crystal  symmetry  method  remark  result
TiSiO4  I-4m2  DFT-PBEsol  -  unit cell volume 120.4 Å³; number of atoms in the cell 12
NbWO<sub>4</sub>  I-4m2, #119  DFT-r2SCAN  -  volume of the conventional unit cell (12 atoms) 135.4 Å³; volume per atom 11.28 Å³
Na<sub>6</sub>ZnSe<sub>2</sub>S<sub>2</sub>  Cmc2<sub>1</sub>, #36  DFT-r2SCAN  -  cell volume (Z = 4) 993.3 Å³
ScBC  P63/mmc  r²SCAN+D3(BJ)-ATM  -  conventional cell volume 53.16 Å³; number of atoms in the cell 6; volume per atom 8.860 Å³
CaAgZn2Ga2  P-3m1  DFT-r2SCAN  -  unit cell volume (Z = 1) 113.0 Å³
TiNb<sub>4</sub>C<sub>4</sub>  I4/m, #87  vdW-DF3-opt1  -  unit cell volume (18 atoms) 217.5 Å³
Cu<sub>7</sub>P  Fm-3m, #225  PET-MAD-S 1.6 (machine-learned potential)  -  unit cell volume (32 atoms) 372.3 Å³; volume per atom 11.63 Å³
VCo<sub>3</sub>Se<sub>6</sub>  R-3, #148  DFT-PBEsol  -  unit cell volume (hexagonal axes) 505.5 Å³; number of atoms in the cell 30
scandium carbodiimide  C2/m, #12  r²SCAN+D4  -  unit cell volume (Z = 2) 293.5 Å³; volume per atom 13.34 Å³
Ru<sub>2</sub>Co  Fmmm, #69  DFT-PBEsol  -  cell volume V 154.7 Å³; number of atoms in the cell 12
β-nickel hydride  -  DFT-r2SCAN  -  cell volume 49.84 Å³; number of formula units Z 4
RhPdAs  Pnma  r²SCAN+rVV10  -  volume of the conventional unit cell 178.3 Å³; number of formula units Z 4
D03 Mg<sub>3</sub>Y  Fm-3m, #225  MS-B86bl  -  cell volume (Z = 4) 400.6 Å³; volume per atom 25.04 Å³
InGaAlSb<sub>3</sub>  P3m1, #156  DFT-r2SCAN  -  volume of the unit cell (6 atoms) 186.7 Å³
Ta<sub>4</sub>RuC<sub>4</sub>  I4/m, #87  DFT-r2SCAN  -  unit cell volume 214.7 Å³; number of formula units Z 2
LiFeZrSnO<sub>6</sub>  R3, #146  MACE-MPA-0 (machine-learned potential)  not the ground state  cell volume V (hexagonal axes, Z = 3) 352.4 Å³; volume per atom 11.75 Å³